First-principles data

At the PET-OMat-S (machine-learned potential) level, Bi2Sb2Se3Te3 in #166 (R-3m-ordered, unlike-pair fraction 20%) (remark: doubtful: it includes the strain energy of another functional's geometry) shows an E − E(R-3m order, 0% unlike pairs) of 3.937 meV per atom.